DFT results

compound & space group & method & remark & result \\
\hline
In2GaP3 & R3 & OFR2 & - & volume of the unit cell (hexagonal axes) 847.4 Å³; number of formula units Z 6 \\
WO2 (tungsten dioxide) & No. 225 & rMS-RPBEl & - & volume of the unit cell 120.1 Å³; number of formula units Z 4; volume per atom 10.01 Å³ \\
GaBr2 (gallium dibromide) & No. 8 & BEEF-vdW & - & volume of the unit cell 460.3 Å³; number of atoms in the cell 12; volume per atom 38.36 Å³ \\
VCo4Be5 & No. 123 & r²SCAN & - & volume of the unit cell (10 atoms) 89.60 Å³ \\
Ag2BC2 & No. 139 & MS-B86bl & - & volume of the unit cell 130.9 Å³; number of atoms in the cell 10 \\
K2CdGeO4 & No. 82 & PBEsol & - & volume of the unit cell 264.5 Å³; number of formula units Z 2 \\
Cu3Co4Si & I4/mmm & optPBE-vdW & - & volume of the unit cell 179.9 Å³; number of atoms in the cell 16; volume per atom 11.24 Å³ \\
RbCuI2 & No. 119 & r²SCAN & - & volume of the unit cell (Z = 2) 278.4 Å³ \\
AlBAs2 & No. 187 & PBE+rVV10L & doubtful: it relaxed to a cell whose proportions differ from the given one's by over 8% & volume of the unit cell 90.94 Å³; number of atoms in the cell 4 \\
NiAuCu2Sn8 & I4/mmm & PBEsol & - & volume of the unit cell 530.2 Å³; number of atoms in the cell 24 \\
Lu3HfN4 & Pm-3m & PBEsol & - & volume of the unit cell 99.52 Å³; number of formula units Z 1 \\
CoInTeO5 & P21 & r²SCAN+U+rVV10 & - & volume of the unit cell 376.6 Å³; number of formula units Z 4; volume per atom 11.77 Å³ \\